At the r2SCAN level, MgZnGa4O8 [Amm2] (on the lattice of MgZnAl4O8) shows a median energy of the optical transitions of 11.77 eV. At the rSCAN level, Na2CdBr4 [Cmmm] (-1.5% uniaxial strain along [001]) shows a median energy of the optical transitions of 8.803 eV, an energy relative to the unstrained cell of 0.870 meV/atom and a uniaxial stress, positive in tension of -0.614 GPa. At the evGW0@r2SCAN level, SnMg2GeO6 [Amm2] (2 + 2 superlattice) shows a median energy of the optical transitions of 12.59 eV. According to SG4, WScN3 [Pmc21] has a median energy of the optical transitions of 4.537 eV.